DFT results

| formula | symmetry | case | functional | remark | result | experiment |
|---|---|---|---|---|---|---|
| N4O2Ti9 | P-3c1 | (11-26)-oriented surface | DFT (r2SCAN) | - | work function 3.06 eV | - |
| Mg2Au2Sn intermetallic | P4/mbm | - | DFT (r2SCAN) | - | bulk modulus 81 GPa | - |
| calcium copper chromium sulfide (CaCuCrS3) | P2_1/m | (10-1)-oriented surface, Ca-terminated, with S beneath | DFT (r2SCAN) | - | empty surface states below conduction bottom 0.13 eV; tensile surface stress averaged over directions -0.3 N/m | - |
| yttrium molybdenum tungsten oxide (Y2MoWO8) | C2 | - | MACE-MPA-0 (machine-learned potential) | - | elastic Debye temperature 436.5 K | - |
| La4Pd5Au2 intermetallic | P2/m | - | DFT (r2SCAN) | - | nearest neighbours (Au–Au) 2.76 Å; nearest neighbours (Pd–Au) 2.78 Å; nearest neighbours (Pd–Pd) 2.81 Å; nearest neighbours (La–Pd) 2.87 Å | - |
| GdYRh2Ga intermetallic | Imm2 | - | DFT (r2SCAN) | - | mean Bader charge (Gd) 1.44 e; mean Bader charge (Y) 1.64 e; mean Bader charge (Rh) -1.46 e; mean Bader charge (Ga) -0.16 e | - |
| Y3MnAl3Si2 | P-62m | (10-10) surface, 11.8 Å film | DFT (r2SCAN) | not the ground state; doubtful: it includes the strain energy of another functional's geometry | surface energy 1.37 J/m² | - |
| AlTa7N8 | Fm-3m | - | DFT (r2SCAN) | - | bulk modulus 338 GPa | - |
| calcium titanium fluoride (CaTiF6) | R-3 | - | DFT (r2SCAN) | - | electron effective mass 10.00 electron masses | - |
| strontium gold scandium telluride (SrAuScTe3) | Pnma | - | r2SCAN+rVV10 | - | nearest neighbours (Au–Te) 2.66 Å; nearest neighbours (Sc–Te) 2.97 Å; nearest neighbours (Sr–Te) 3.39 Å | - |
| ordered Mg0.375Cd0.625Se2 | R-3 | temperature: 600, bands: hse06, carriers: holes, doping: 19 | AMSET without the carriers' screening of phonons (r2SCAN's bands fitted to HSE06's, with spin-orbit coupling) | - | mobility of holes at 600 K by AMSET 13 cm²/(V s); mobility of holes at 600 K by AMSET along the second-best axis 13 cm²/(V s); share of polar phonons in the pure crystal's scattering of holes at 600 K 97 %; rate at which polar phonons scatter holes in the pure crystal at 600 K 210.1 per ps; mobility with 10¹⁹ holes per cm³ at 600 K by AMSET 12 cm²/(V s); conductivity with 10¹⁹ holes per cm³ at 600 K by AMSET 19 S/cm | - |
| Mg2HfTiN4 | P2/m | electrons | HSE06+SOC | - | Seebeck coefficient at 600 K (doping 1e+18 per cm³) -586 μV/K; Seebeck coefficient at 600 K (doping 1e+19 per cm³) -390 μV/K; Seebeck coefficient at 600 K (doping 1e+20 per cm³) -207 μV/K; Seebeck coefficient at 600 K (doping 1e+21 per cm³) -74 μV/K | - |
| Ba2Sr3InAl5 intermetallic | P-6m2 | - | DFT (r2SCAN) | - | colour CIELAB (L*) 76; colour CIELAB (a*) -2; colour CIELAB (b*) 2; colour CIELAB (C*) 2 | - |
| CGe6Si | R3m | under uniaxial strain of +0.5% in the [0001] direction | HISS | - | density of states within about 0.2 eV of the Fermi level 0.039 states/eV per atom; energy relative to the unstrained cell 0.353 meV/atom; uniaxial stress, positive in tension 1.127 GPa | - |
| pavonite (AgBi3S5) | - | - | DFT (r2SCAN) | - | energy above hull 0.0 meV/atom; cohesive energy 3.10 eV/atom; density 6.60 g/cm³; formation energy with spin-orbit coupling -0.277 eV/atom | density 6.8 g/cm³ (pavonite, calculated from X-ray cell), formation enthalpy -323.4 kJ/mol (298 K, EMF) |
| double perovskite Ca2CoO6Te | - | (11-2)-oriented surface, terminated by 0.5 O (out of 2 O), with a half-occupied layer of CoTe, 1.5 O (out of 2 O) and O beneath | r2SCAN+U | - | moment within spheres of topmost atoms (Co) 2.68 μB | - |
| Br6I2Pu | C2/c | - | r2SCAN+rVV10 | - | field gradient Vzz (I) 176 ×10²¹ V/m²; field gradient's asymmetry (I) 0.00; quadrupole coupling size (I) 2927 MHz; highest NQR line (I) 878 MHz | - |
| GeLi4O6Rh | C2 | - | DFT (r2SCAN) | - | largest spin moment within a sphere 0.52 μB | - |
| CaIr2In3 intermetallic | Cmcm | Mössbauer hyperfine parameters of 193Ir | DFT (r2SCAN) | - | isomer shift against Ir metal (Ir) -0.57 mm/s | - |
| ordered BaTe0.8Se0.2 | Immm | - | r2SCAN+rVV10 shifted to the HSE06 gap | - | computed onset above band gap 0.35 eV; onset of direct absorption at 10 per μm 2.90 eV; direct absorption at 589 nm 0.00 per μm; efficiency of an ideal solar cell 0.5 μm thick by direct absorption 7.9 % | - |
| AgCe2O2Se2 | P-4m2 | - | DFT (r2SCAN) | - | magnetisation 0.083 T; spin polarisation at Fermi level 100 % | - |
| Br2NbS2 | P-1 | - | r2SCAN+SOC | - | valence spin splitting 0.00 meV; valence spin splitting coefficient α 0.00 eV Å; conduction spin splitting 0.00 meV; conduction spin splitting coefficient α 0.00 eV Å | - |
| Ca3Au4Sn2 | C2/m | - | DFT (r2SCAN) | - | bulk modulus 64 GPa | - |
| LiMnIn4S8 | Cm | - | DFT (r2SCAN) | - | magnetisation 0.15 T | - |
| La2Rh3Sn intermetallic | R-3m | - | DFT (r2SCAN) | - | interband ε2 (0.5 eV) 37; interband ε2 (0.75 eV) 38; interband ε2 (1 eV) 39; interband ε2 (1.25 eV) 32; interband ε2 (1.5 eV) 25; interband ε2 (2 eV) 20 | - |
| Ag2GeHgS3Te | P1 | - | r2SCANh | - | magnetic moment 0.00 μB per atom | - |
| PbFCl-type BaHCl (001)/hexagonal MoSe2 (0001) | - | - | r2SCAN+rVV10 | - | work of separation 0.24 J/m²; shortest distance across 3.31 Å; interface dipole 0.13 eV | - |
| Ca2TeO5 | C2/c | - | DFT (r2SCAN) | - | isochoric specific heat at 298 K 0.528 J/(g K) | - |
| BaSrAu3 | Cmcm | - | Ziman's formula (on r2SCAN's electron-phonon coupling, with PBEsol's spin-orbit correction) | - | rise of the phonon-limited resistivity with temperature at 300 K in r2SCAN, with any correction for spin-orbit coupling 0.339 % per K | - |
| NaInPb2 | P4/mmm | (311) surface | DFT (r2SCAN) | - | surface energy 0.31 J/m² | - |
| calcium nickel germanide (CaNiGe2) | Cmcm | - | DFT (r2SCAN) | - | resistivity at 300 K (a) 22 μΩ cm; resistivity at 300 K (b) 33 μΩ cm; resistivity at 300 K (c) 16 μΩ cm | - |
| C2H8Li2N10O3 | P-1 | - | r2SCAN+rVV10 | - | gap slope with pressure -44.3 meV/GPa; computed gap slope with log volume 1.19 eV; computed least direct gap slope with log volume 1.14 eV; hydrostatic bulk modulus 26.8 GPa | - |